Calculated properties

* CaMgAgAu4 (I-4m2): DFT-LDA (remark: doubtful: it includes the strain energy of another functional's geometry) energy relative to the composition-weighted average of CaMgAg$_5$ and CaMgAu$_5$ in their I$\bar{4}$m2 forms -39.83 meV per atom